Computed values

formula & symmetry & method & result \\
\hline
La3PSe2 & Immm & r²SCAN+rVV10 & average QTAIM charge of La 1.60 e; average QTAIM charge of P -1.89 e; average QTAIM charge of Se -1.46 e \\
PtAl4 & C2/m & r2SCAN & atomic volume 16.8 Å³ per atom \\
pyrochlore Ho2Ti2O7 & - & r2SCAN & rms atomic displacement of holmium per Cartesian direction at 0 K 0.039 Å; rms atomic displacement of titanium per Cartesian direction at 0 K 0.046 Å; rms atomic displacement of oxygen per Cartesian direction at 0 K 0.055 Å \\
Ni2Pt7 & Fmmm & PBEsol & isotropic aggregate VP 4.495 km/s; transverse sound velocity vt of the polycrystalline aggregate 2.167 km/s; elastic Debye temperature θD 300.0 K \\